First-principles data

* Ca6Si2NF (Fm-3m): DFT (PBEsol) unit cell volume (40 atoms) 842.9 Å³
* CoSi2O5 (C2/m, #12): r²SCAN+U+rVV10 volume of the conventional unit cell 463.7 Å³, number of atoms in the cell 32
* TlOCl (Pmmn, #59): r²SCAN+D3(BJ) volume of the unit cell 126.1 Å³, number of atoms in the cell 6
* HfSe2 (P6_3/mmc, #194): optB88-vdW unit cell volume 154.7 Å³, number of atoms in the cell 6, volume per atom 25.78 Å³